With PBEsol, we obtain for TaTiCo2 (space group Pmmm, no. 47) (Pmmm-ordered) (remark: doubtful: the cells may be in different spin or electronic states, so their differences needn't come from the stated change) a 589 nm reflectivity of 51.95 %, an index of refraction n for 589 nm light of 3.830, an extinction coefficient at 589 nm of 2.924, an index of refraction n for 193 nm light of 0.935 and an extinction coefficient at 193 nm of 2.577.

With r2SCAN, we obtain for YAgSeS (space group P21) a single-crystal elastic constant C44 of 44.1 GPa, a single-crystal elastic constant C55 of 30.5 GPa, a single-crystal elastic constant C66 of 30.7 GPa, a single-crystal elastic constant C15 of -1.8 GPa, a single-crystal elastic constant C25 of -0.1 GPa and a single-crystal elastic constant C35 of -3.0 GPa.

Calculations on anhydrous phase B (Mg14Si5O24) (ε_biax = -1% in the (001) plane) with HSE06 yield a calculated minimum direct band gap of 6.925 eV, an energy relative to the unstrained structure of 2.155 meV/atom and a mean in-plane stress σ_∥ (positive = tensile) of -3.597 GPa.

With r2SCAN, we obtain for TiTaFeRu (space group F-43m) a number of electrons in occupied 4d states per Ru atom of 7.3 and an occupied Ru 4d band center relative to the Fermi level of -3.41 eV.

With r2SCAN+rVV10, we obtain for a tetragonal FeNi(101)/cubic Mg2Sn(111) junction (remark: this method failed a lab check: work of separation) an ideal work of separation (W_sep) of 2.11 J/m2.

Calculations on ZrS2IBr (space group P-1) with r2SCAN+rVV10 yield an enthalpy of formation of -1.24 eV/atom.

Calculations on VW4Mo4 (space group Fmmm) with r2SCAN yield an enthalpy of formation of -0.05 eV/atom.

Calculations on Ag2PbGeF8 (space group P2/m, no. 10) with r2SCAN yield an energy above the ground-state hull of 51 meV/atom, an atomisation energy per atom of 3.75 eV/atom, a calculated density of 6.10 g/cm^3 and a formation energy with SOC of -2.095 eV/atom.

Calculations on PbAlO(BO3) (space group Pnma, no. 62) with RPBE yield a C33 of 110 GPa, a C44 of 65.3 GPa and a C66 of 47.2 GPa.

With r2SCAN+rVV10, we obtain for Ba12Pt5Ag (space group C2/m) a ρλ product along the least favorable axis of 50.7 ×10⁻¹⁶ Ω m².

Calculations on Al4BN4P (space group R3m, no. 160) with rSCAN (remark: doubtful: it includes the strain energy of another functional's geometry) yield an enthalpy of formation of -0.93 eV/atom.

Calculations on ScAgGa2 (space group Pnma, no. 62) with r2SCAN (remark: metallic, and in good metals electrons carry most of the heat) yield a K/μ of 1.71, a longitudinal wave velocity of 5.02 km s⁻¹, a v_t of 2.88 km s⁻¹, a Debye sound velocity v_D of 3.20 km s⁻¹, a θ_D of 367 K and a minimal lattice thermal conductivity (k_min) of 0.89 W/mK.

With r2SCAN + spin-orbit coupling, we obtain for CaCo2AsP (space group I4mm, no. 107) a spin magnetization of 0.23 T.

Calculations on CsLuMgSe3 (space group Cmcm, no. 63) with r2SCAN+rVV10 yield an enthalpy of formation of -1.79 eV/atom.

With r2SCAN+rVV10, we obtain for Sn21.7In13.9O64.3 glass (remark: a learned potential made the glass; this method failed its lab check; its conductivities tend to be low) an Allen–Feldman thermal conductivity κ_AF at T = 100 K of 0.442 W/mK, an Allen–Feldman thermal conductivity κ_AF at T = 150 K of 0.587 W/mK, an Allen–Feldman thermal conductivity κ_AF at T = 200 K of 0.688 W/mK, an Allen–Feldman thermal conductivity κ_AF at T = 250 K of 0.759 W/mK, an Allen–Feldman thermal conductivity κ_AF at T = 400 K of 0.869 W/mK and an Allen–Feldman thermal conductivity κ_AF at T = 500 K of 0.903 W/mK.

With r2SCAN, we obtain for Sr2YCu2AlO7 (space group Ima2) a nearest-neighbour bond length d(Al–O) of 1.75 Å, a nearest-neighbour bond length d(Cu–O) of 1.92 Å, a nearest-neighbour bond length d(Y–O) of 2.35 Å and a nearest-neighbour bond length d(Sr–O) of 2.45 Å.